When holes in the valence band of Ca$_{2}$Mg$_{2}$As$_{2}$O (I4/mmm, No. 139) is calculated with r2SCAN + SOC, the thermopower S with 1e+18 carriers/cm³ at 900 K is 726 uV/K, the thermopower S with 1e+19 carriers/cm³ at 900 K is 529 uV/K, the thermopower S with 1e+20 carriers/cm³ at 900 K is 337 uV/K and the thermopower S with 1e+21 carriers/cm³ at 900 K is 175 uV/K.
We ran DFT-PBEsol on YScCO (C2/m) (remark: doubtful: the gap is so narrow that the bands may be inverted) and found that its orientationally averaged effective hole mass (harmonic average) is 0.351 mₑ.
We ran DFT-r2SCAN on naquite (FeSi) and found that its volume is 11.0 A^3/atom.
We ran DFT-r2SCAN on Mg$_{3}$Ag$_{4}$Sn$_{2}$ (C2/m, No. 12) and found that its imaginary part of the interband dielectric function at 3 eV is 12 and its imaginary part of the interband dielectric function at 5 eV is 3.1.